We ran r²SCAN on Ga2ZrO5 (space group P2/c) and found that its conventional cell volume (64 atoms) is 649.0 Å³.
We ran LDA on rock-salt AlN and found that its conventional cell volume (Z = 4) is 64.83 Å³.
When IrF₃ (space group No. 167) is calculated with PET-MAD-S 1.6 (machine-learned potential), the conventional cell volume (hexagonal axes) is 289.9 Å³ and the number of atoms in the cell is 24.
We ran r²SCAN+rVV10 on ThNi₂Ge₂ (space group No. 139) and found that its conventional cell volume is 165.9 Å³ and its number of formula units Z is 2.